Calculated properties

[DFT-r2SCAN] Ba2SnRuO6 [Fm-3m, No. 225] (remark: other calculations of this phase find no net moment): total magnetic moment = 2.12 μB/formula unit
[rev-vdW-DF2] SnOF2 [Imma, No. 74]: total magnetic moment = 0.00 μB/formula unit
[DFT-r2SCAN] Sr5Ga5Si3H2 [R3m, No. 160]: total magnetic moment = 0.00 μB/formula unit
[DFT-PBEsol] Cr2OSBr2 [Pmm2, No. 25] (remark: another spin order may be lower): total magnetic moment = 6.0 μB/formula unit